LiCuIn2Te4 (lithium copper indium telluride) (I-4)
functional: HISS
unit cell volume (16 atoms): 501.2 Å³
volume per atom: 31.33 Å³

intermetallic CuScSn (P6_3mc)
functional: DFT-HSE06
unit cell volume (6 atoms): 115.2 Å³